formula & space group & functional & bulk modulus B [GPa] \\
\hline
AuPrSn & P6_3mc & r²SCAN & 80 \\
Y2Ru2O7 & Fd-3m & r²SCAN & 208 \\
AuNiV2 & P4/mmm & r²SCAN & 163 \\
RhNiAl2 & Fm-3m & GGA-PBEsol & 190 \\